Calculated properties

Mg-Pd-Ga-Al compound MgPd₄Ga₂Al (R3̄m) | r²SCAN | absorption cross section per unit volume of a small sphere in water from 400 to 700 nm: 36 μm²/μm³ | absorption cross section per unit volume of a small sphere in water from 700 to 1350 nm: 1.2 μm²/μm³
antifluorite K₂Se, at the r2SCAN+rVV10 geometry | HISS | calculated electronic band gap: 3.41 eV
rhombohedral BiAlO₃(112̄0)/tetragonal BaSrTi₂O₆(100) [perovskite (110)] heterojunction | r2SCAN+rVV10 with HSE06 band edges | valence band step from the substrate to the film: -0.0822 eV | conduction band step from the substrate to the film: 0.293 eV
Pt₂SO (Fmmm) | PET-OMAD-S (machine-learned potential) | Hill-averaged shear modulus G_H: 31.39 GPa | modulus of elasticity (Hill average): 87.96 GPa | largest normal-mode wavenumber at the simulation cell's Brillouin-zone center: 524.7 1/cm | mixing enthalpy with respect to P42/mmc PtS and P42/mmc PtO: 63.20 meV/atom | VRH Poisson's ratio: 0.401 | isotropic aggregate V_P: 3.985 km s⁻¹
ScUSe4 (P2/m) | r2SCAN+rVV10 | maximum spin moment within an atomic sphere: 1.37 μ_B
FeTe₂O₅Br (P2₁/c) | r2SCAN+D3 | Fe spin moment: 3.83 μ_B [measured: ordered moment 4.02 μB (single crystal, for Fe, amplitude of incommensurate modulated moment, combined 1.8 K and 5 K data, neutron diffraction)]
Cs2Sn2O3 (Pnma) | r2SCAN+rVV10 | average net Bader charge per Cs atom: 0.80 e | average net Bader charge per Sn atom: 1.21 e | average net Bader charge per O atom: -1.34 e
Na5Sm4Si4O16F (I-4) | r²SCAN (remark: without LO-TO splitting) | highest phonon wavenumber at q = 0 (without LO–TO splitting): 967 1/cm